DFT results

r²SCAN gives Pd6AgAu (C2/m) a zz component of the Ag electric-field-gradient tensor in its principal axis system of 0.60 ×10²¹ V/m² and an EFG asymmetry parameter η at the Ag site of 0.63.

r²SCAN predicts that Ba2PdCu3Sb4 (P-4m2) has a zz component of the Ba electric-field-gradient tensor in its principal axis system of -1.79 ×10²¹ V/m², an EFG asymmetry parameter η at the Ba site of 0.40, a Ba quadrupolar coupling constant CQ (absolute value) of 10.2 MHz, a position of the highest-frequency peak in the barium NQR spectrum of 5.23 MHz, a zz component of the Pd electric-field-gradient tensor in its principal axis system of 1.03 ×10²¹ V/m² and an EFG asymmetry parameter η at the Pd site of 0.00.